Within DFT (r2SCAN), Tb(IO₃)₃ [P2₁/c] is found to have a ΔEf of -1.07 eV/atom. In the lab, Tb(IO3)3 (phase not stated) shows a formation enthalpy of -326 kcal/mol (298 K).